With r2SCAN, we obtain for orthorhombic Cr1 Cs2 O4 (Cmc2<sub>1</sub>) a cell volume V (28 atoms) of 605.4 Å³.
With GAM, we obtain for monoclinic Au1 In1 S1 Te1 (Cm) (remark: doubtful: this method may have relaxed the cell to another structure than the given one) a cell volume V of 263.8 Å³ and a number of formula units Z of 2.
With PET-MAD-S 1.6 (machine-learned potential), we obtain for InCl (Fm-3m) a cell volume V of 258.2 Å³, a number of atoms in the cell of 8 and a volume per atom of 32.28 Å³.
Calculations on tetragonal Cu1 K1 O1 (I4/mmm) with PBEsol yield a cell volume V of 459.1 Å³ and a number of atoms in the cell of 24.
With PET-MAD-S 1.6+D3(BJ) (machine-learned potential), we obtain for AsFCl2 (Cm) (remark: doubtful: it relaxed to a cell whose proportions differ from the given one's by over 8%) a cell volume V (8 atoms) of 209.7 Å³.
With PBEsol, we obtain for rhombohedral Mg6 S3 Se2 Te1 (R3m) a cell volume V (hexagonal axes, Z = 3) of 911.7 Å³.
Calculations on orthorhombic Cd3 S1 Se2 Te1 Zn1 (Amm2) with B3PW91 yield a cell volume V (16 atoms) of 451.2 Å³ and a volume per atom of 28.20 Å³.
With LDA, we obtain for cubic Ir1 Sr2 (Fm-3m) a cell volume V (12 atoms) of 346.5 Å³ and a volume per atom of 28.88 Å³.
With PBEsol, we obtain for Ag3TiF7 (R3m) a cell volume V (hexagonal axes, Z = 3) of 429.9 Å³.
With HSE06+D3, we obtain for monoclinic I2 Se2 Ti1 (C2/m) a cell volume V of 611.4 Å³ and a number of formula units Z of 4.
With HSE06, we obtain for monoclinic Cl4 Ge1 Rb2 (C2/m) a cell volume V (Z = 2) of 425.2 Å³ and a volume per atom of 30.37 Å³.
Calculations on tetragonal Na1 Rb1 Te1 (P4/nmm) with SevenNet-0 (machine-learned potential) (remark: doubtful: it relaxed to a cell whose proportions differ from the given one's by over 8%) yield a cell volume V of 230.2 Å³, a number of atoms in the cell of 6 and a volume per atom of 38.36 Å³.
With rev-vdW-DF2, we obtain for 3R-MoS<sub>2</sub> (R3m) a cell volume V (hexagonal axes) of 162.3 Å³, a number of atoms in the cell of 9 and a volume per atom of 18.03 Å³.
With PET-MAD-S 1.6 (machine-learned potential), we obtain for YSc2InN4 (P4mm) a cell volume V of 100.7 Å³, a number of atoms in the cell of 8 and a volume per atom of 12.58 Å³.
Calculations on Li3Ni4SbO8 (C2/m) with HSE06 yield a cell volume V of 297.0 Å³ and a number of atoms in the cell of 32.
With PBEsol, we obtain for tetragonal Au4 Ca2 Ga3 Mg1 (P-4m2) a cell volume V (Z = 1) of 203.8 Å³ and a volume per atom of 20.38 Å³.
Calculations on orthorhombic Ba1 Cu2 S4 Ti1 (Pma2) with PBE yield a cell volume V of 389.3 Å³ and a number of formula units Z of 2.
With r2SCAN, we obtain for hexagonal Al3 C4 Zr2 (P6<sub>3</sub>/mmc) a cell volume V of 215.8 Å³ and a number of atoms in the cell of 18.
With SevenNet-0 (machine-learned potential), we obtain for tetragonal Bi1 Ge1 Sb1 Se4 (I-4m2) a cell volume V (Z = 2) of 388.4 Å³.
Calculations on tetragonal Mg1 P2 Pb1 (I-42d) with PET-OMat-S+D3(BJ) (machine-learned potential) yield a cell volume V (16 atoms) of 417.2 Å³.
With PBE, we obtain for bcc Fe (Im-3m) a cell volume V of 22.63 Å³ and a number of atoms in the cell of 2.
With PET-OMat-S (machine-learned potential), we obtain for orthorhombic S3 Sn1 Sr1 (Amm2) a cell volume V of 255.8 Å³, a number of atoms in the cell of 10 and a volume per atom of 25.58 Å³.
Calculations on trigonal C3 F1 La1 Li1 O9 Y1 (P3m1) with r2SCAN yield a cell volume V of 178.1 Å³, a number of atoms in the cell of 16 and a volume per atom of 11.13 Å³.
With PET-OMAD-S (machine-learned potential), we obtain for tetragonal Lu1 Nb2 Sc1 Si2 (P4mm) a cell volume V of 112.3 Å³ and a number of formula units Z of 1.
With PBEsol, we obtain for tetragonal N1 Nb1 O2 Sr1 (I4cm) a cell volume V of 261.6 Å³ and a number of atoms in the cell of 20.
Calculations on tetragonal As2 Ga4 P1 Sb1 (P-42m) with LAK yield a cell volume V (8 atoms) of 198.1 Å³.
Calculations on rhombohedral B6 P1 (R-3m) with HSE06+D3 yield a cell volume V (hexagonal axes, Z = 6) of 355.7 Å³.
With PBEsol, we obtain for Cs3TlGa2O6 (C2/m) a cell volume V of 374.5 Å³, a number of atoms in the cell of 24 and a volume per atom of 15.60 Å³.
Calculations on Rb3BaAc2O6 (C2/m) with r2SCAN yield a cell volume V (24 atoms) of 517.7 Å³.
Calculations on monoclinic Nb1 Pd1 Se6 Ta1 (Cm) with rVV10 yield a cell volume V of 414.3 Å³ and a number of formula units Z of 2.
Calculations on MoNi5 (Cmmm) with r2SCAN+SOC yield a cell volume V (Z = 2) of 134.5 Å³ and a volume per atom of 11.20 Å³.
Calculations on hexagonal Ir2 La3 Mg3 Pt1 (P-62m) with r2SCAN yield a cell volume V of 204.6 Å³ and a number of atoms in the cell of 9.